First-principles data

DFT-PBEsol run on CMo2PrSi2 in P4/mmm, tetragonal finished: unit cell volume (Z = 1) = 94.99 Å³
rev-vdW-DF2 run on Hf4SSe9Zr in Cm, monoclinic finished: unit cell volume = 739.4 Å³, number of atoms in the cell = 30
r2SCAN+rVV10 run on FeS6Sc2Ta in Cmc2_1, orthorhombic finished: unit cell volume = 778.8 Å³, number of atoms in the cell = 40
PET-MAD-S 1.6+D3(BJ) (machine-learned potential) run on Al2O5Si in Cmcm, orthorhombic finished: unit cell volume = 292.6 Å³, number of formula units Z = 4
DFT-HSE06 run on Ir2Mg3Pd in Cmmm, orthorhombic finished: unit cell volume = 179.2 Å³, number of atoms in the cell = 12
DFT-r2SCAN run on NbO4W in P-42_1m, tetragonal finished: unit cell volume = 137.9 Å³, number of atoms in the cell = 12, volume per atom = 11.49 Å³
DFT-PBEsol run on TiHfO4 in Cmmm finished: unit cell volume = 136.1 Å³, number of formula units Z = 2
DFT-r2SCAN run on CsO4Rb2Re in I-4, tetragonal finished: unit cell volume (16 atoms) = 354.9 Å³, volume per atom = 22.18 Å³
DFT-HSE06 run on AlCa3GeO14Te2Y in C2/m, monoclinic finished: unit cell volume (Z = 2) = 511.7 Å³
r2SCAN+D3(BJ) run on Pt3S5Se5Ti2 in P3m1, trigonal finished: unit cell volume (Z = 1) = 305.8 Å³, volume per atom = 20.39 Å³
DFT (LDA) run on LuNbSi in P4/nmm, tetragonal finished: unit cell volume = 112.4 Å³, number of formula units Z = 2, volume per atom = 18.73 Å³
rigid-ion Morse (force field) run on pyrochlore scandium disilicate in Fd-3m, cubic finished: unit cell volume (88 atoms) = 852.7 Å³
DFT-r2SCAN run on Ga3Ir2Y in Cmmm, orthorhombic finished: unit cell volume = 205.0 Å³, number of atoms in the cell = 12
DFT-PBE run on CdTe in I4/mmm finished: unit cell volume = 357.4 Å³, number of atoms in the cell = 8
rVV10 run on AgAuBr3Cl in Cc, monoclinic finished: unit cell volume (Z = 4) = 654.7 Å³
MACE-MPA-0 (machine-learned potential) run on Pb2SSe3Ta2 in Cm, monoclinic finished: unit cell volume = 779.1 Å³, number of formula units Z = 4, volume per atom = 24.35 Å³
DFT-PBEsol run on FeCo3Pd2 in P-3m1 finished: unit cell volume = 73.10 Å³, number of formula units Z = 1, volume per atom = 12.18 Å³
SevenNet-0 (machine-learned potential) run on AgOSY in R3m, rhombohedral finished: unit cell volume (hexagonal axes) = 211.0 Å³, number of formula units Z = 3, volume per atom = 17.58 Å³
DFT-r2SCAN run on ErLiO2 in I4_1/amd, tetragonal finished: unit cell volume = 196.0 Å³, number of formula units Z = 4, volume per atom = 12.25 Å³
BEEF-vdW run on GaNi2Zr3 in P4/mmm, tetragonal finished: unit cell volume = 104.8 Å³, number of formula units Z = 1
DFT-PBEsol run on CGe5NbSi5 in P3m1, trigonal finished: unit cell volume (12 atoms) = 237.0 Å³
PET-MAD-S 1.6 (machine-learned potential) run on Ga4PSb3 in Pmm2, orthorhombic finished: unit cell volume = 212.0 Å³, number of atoms in the cell = 8, volume per atom = 26.50 Å³
WC run on B2CS in I-42d, tetragonal finished: unit cell volume (16 atoms) = 142.4 Å³
PET-OMat-S (machine-learned potential) run on LiMgP in P4/nmm finished: unit cell volume (Z = 2) = 113.5 Å³, volume per atom = 18.92 Å³
DFT-PBEsol run on CuFSSr in P4/nmm, tetragonal finished: unit cell volume = 130.5 Å³, number of atoms in the cell = 8
DFT-r2SCAN run on LaS2Tl in R-3m, rhombohedral finished: unit cell volume (hexagonal axes, Z = 3) = 352.1 Å³
DFT-PBEsol run on B2BaS5Sr in P1, triclinic finished: unit cell volume (9 atoms) = 233.1 Å³, volume per atom = 25.90 Å³
r2SCAN+rVV10 run on Sb4Sm2Zn in P-4m2, tetragonal finished: unit cell volume (Z = 1) = 186.8 Å³, volume per atom = 26.68 Å³
r2SCAN+rVV10 run on F5H4K in I4_1/a, tetragonal finished: unit cell volume (40 atoms) = 476.0 Å³
DFT-r2SCAN run on CaIrO3-type Al2O3 in Cmcm finished: unit cell volume (Z = 4) = 163.4 Å³, volume per atom = 8.170 Å³
r2SCAN+rVV10 run on RhTe2Tl in R-3m, rhombohedral finished: unit cell volume (hexagonal axes) = 315.4 Å³, number of formula units Z = 3
r2SCAN+D3(BJ) run on VWS3Se in P3m1 finished: unit cell volume (Z = 1) = 110.1 Å³